{"formula": "Sc4TiN4", "sg": "I4/m", "case": "(100) surface, 13.9 Å film", "xc": "DFT-r2SCAN", "surface formation energy [J/m²]": 1.97}
{"formula": "La(CO3)F", "sg": "P-62m", "case": "O vacancy, site 3g at 0.42 0 0.5, in the growth that favours it most", "xc": "r2SCAN with HSE06 band edges", "remark": "The perfect crystal gains by a distortion that a defect or a carrier set off in another calculation, so it is probably unstable at 0 K, and these numbers are for the undistorted form", "E_form at the VBM (q = +2) [eV]": -3.40, "E_form at the VBM (q = +1) [eV]": -0.82, "E_form at the VBM (q = 0) [eV]": 1.96, "E_form at the VBM (q = -1) [eV]": 7.54, "E_form at the VBM (q = -2) [eV]": 13.38}
{"formula": "Ge3S2Se3Te", "sg": "P3m1", "xc": "rVV10", "remark": "without LO-TO splitting", "highest Γ-point phonon frequency [1/cm]": 325}
{"formula": "CuHf4Zn", "sg": "P4/mmm", "xc": "DFT-PBEsol", "cell volume per atom [Å³/atom]": 18.6}
{"formula": "Cu6Pd12Pt", "sg": "R-3", "xc": "DFT-r2SCAN", "principal component of the electric field gradient at the copper site [×10²¹ V/m²]": 0.63, "EFG asymmetry (Cu)": 0.54, "Cu quadrupolar coupling magnitude [MHz]": 3.34, "highest-frequency Cu NQR line [MHz]": 1.75}
{"formula": "Sr5O(PO4)3", "sg": "P63/m", "xc": "DFT-r2SCAN", "mean on-site interatomic force constant (IFC) for Sr [N/m]": 120, "mean on-site interatomic force constant (IFC) for P [N/m]": 1010, "mean on-site interatomic force constant (IFC) for O [N/m]": 297}
{"formula": "H8K5Rb3", "sg": "R-3m", "case": "at 300 K", "xc": "DFT-r2SCAN", "ω at 50% κph accumulation (100 nm grains) [1/cm]": 48, "ω at 90% κph accumulation (100 nm grains) [1/cm]": 110}
{"formula": "F2KLi", "sg": "C2/c", "xc": "the RPA on the volume (on r2SCAN's orbitals)", "volume in the random-phase approximation [Å³/atom]": 14.07}
{"formula": "KC4ON3H2", "sg": "P21/c", "xc": "r2SCAN+rVV10", "net spin moment [μ_B/atom]": 0.00}
{"formula": "Ag2Te4TmY", "sg": "Cmm2", "xc": "r2SCAN+rVV10 shifted to the HSE06 gap", "remark": "4f levels left out", "calculated offset of the absorption onset above the band gap [eV]": 0.53, "direct absorption edge (α = 10 μm⁻¹) [eV]": 2.54, "linear absorption coefficient (direct transitions, 589 nm) [per μm]": 2.4, "photovoltaic efficiency limit of a 0.5 μm film from direct optical transitions [%]": 18.7}
{"formula": "MnTaMoO6", "sg": "P42nm", "xc": "r2SCAN+U", "298 K rms displacement ⟨u_c²⟩^(1/2) of manganese atoms [Å]": 0.071, "rms vibrational amplitude of manganese in a direction perpendicular to c at 298 K [Å]": 0.080, "298 K rms displacement ⟨u_c²⟩^(1/2) of tantalum atoms [Å]": 0.068, "rms vibrational amplitude of tantalum in a direction perpendicular to c at 298 K [Å]": 0.070, "298 K rms displacement ⟨u_c²⟩^(1/2) of molybdenum atoms [Å]": 0.060, "rms vibrational amplitude of molybdenum in a direction perpendicular to c at 298 K [Å]": 0.064}
{"formula": "BaHI", "sg": "P4/nmm", "xc": "r2SCAN and r2SCAN+rVV10", "static dielectric constant": 9.1}
{"formula": "GeO2", "sg": "Ama2", "xc": "DFT-r2SCAN", "maximum Pockels coefficient r_max [pm/V]": 1.95, "largest EO figure of merit n³r [pm/V]": 8.14, "largest electro-optic n³r normalised to the permittivity along the field [pm/V]": 1.68}
{"formula": "BiTe3Y", "sg": "P21/m", "xc": "r2SCAN+D4", "net spin moment [μ_B/atom]": 0.00}
{"formula": "Bi2CaO5", "sg": "C2/c", "xc": "DFT-r2SCAN", "n(Bi 6s) per atom summed over filled states": 1.4, "occupied Bi 6s band center relative to the valence band maximum [eV]": -9.16, "n(Bi 6p) per atom summed over filled states": 1.2, "occupied Bi 6p band center relative to the valence band maximum [eV]": -4.59, "n(O 2p) per atom summed over filled states": 5.0, "occupied O 2p band center relative to the valence band maximum [eV]": -3.02}
{"formula": "MgSe8Zn7", "sg": "F-43m", "xc": "r2SCANh", "formation energy from the elements [eV/atom]": -0.97}
{"formula": "GaInP2", "sg": "P1", "case": "Fe-on-Ga substitution (site 1 of 2), 1 in 8", "xc": "DFT-r2SCAN", "net spin magnetization integrated over the cell [Bohr magnetons]": 5.001, "largest single-site spin moment (m_max) [Bohr magnetons]": 3.575}
{"formula": "Al15Mg2Sr2", "sg": "R-3m", "xc": "DFT-r2SCAN", "number of interstitial electrons per formula unit": 0.05}
{"formula": "Ba3Co(CN)3", "sg": "P63/m", "xc": "DFT-r2SCAN", "principal component of the electric field gradient at the barium site [×10²¹ V/m²]": 11.6, "EFG asymmetry (Ba)": 0.38, "Ba quadrupolar coupling magnitude [MHz]": 66.2, "highest-frequency Ba NQR line [MHz]": 33.9, "principal component of the electric field gradient at the cobalt site [×10²¹ V/m²]": 1.50, "EFG asymmetry (Co)": 0.00}
{"formula": "HfRhPtIn", "sg": "I-4m2", "xc": "DFT-HSE06", "remark": "doubtful: it includes the strain energy of another functional's geometry", "formation energy from the elements [eV/atom]": -1.00}
{"formula": "Ag(111)–Na2O(110) interface", "xc": "r2SCAN+rVV10 with HSE06 band edges", "Schottky barrier to the conduction band [eV]": 1.31}
{"formula": "CrTa4NbSi6", "sg": "P2/m", "xc": "HISS", "net spin moment [μ_B/atom]": 0.25}
{"formula": "Te5V", "sg": "Cmcm", "xc": "r2SCAN+rVV10", "net spin moment [μ_B/atom]": 0.00}
{"formula": "Sc4C3", "sg": "I-43d", "case": "Sc 2p core level, reference: scandium, in space group 194", "xc": "DFT-r2SCAN", "core-electron binding energy (CEBE) measured from the VB top [eV]": 398.56, "core-level binding energy shift [eV]": 0.26, "initial-state term of the binding energy shift ΔEB [eV]": -0.77, "BE shift due to core-hole screening [eV]": 1.03}